First-principles data

We ran r²SCAN on MnCo2Ge [Fm-3m] and found that its cell volume (Z = 4) is 183.8 Å³ and its volume per atom is 11.49 Å³.